* Sr2Pt2Sn3 (C2/m), 119Sn Mössbauer spectrum: DFT-r2SCAN mean IS (vs. CaSnO₃ or SnO₂) 1.95 mm/s
* Pd₄Sn₃Y (Pm, no. 6), 119Sn Mössbauer effect: DFT-r2SCAN mean IS (vs. CaSnO₃ or SnO₂) 1.84 mm/s
* Ba3Pd4Sn4 (Immm), 119Sn Mössbauer spectrum: DFT-r2SCAN mean IS (vs. CaSnO₃ or SnO₂) 2.04 mm/s